Task: estimate the r2SCAN result for HfCuAgZn (F-43m).
Answer: E_above_hull 123 meV per atom, cohesive energy E_c 3.72 eV atom⁻¹, DOS at E_F 0.34 per eV per atom, bare electronic specific heat coefficient γ 3.16 mJ/(mol K²), theoretical density 10.86 g/cm3 and formation energy with SOC -0.069 eV atom⁻¹